Simulation summary

crystal	space group	theory	cell volume per atom [Å3/atom]
AlGaAs₂	#166	PBEsol	18.5
ReSr₂NaH₆	#225	r2SCAN	12.1
InLu₃Te₅	#6	r²SCAN+rVV10	32.4
Pb₂CaBr₆	#71	r2SCAN	32.3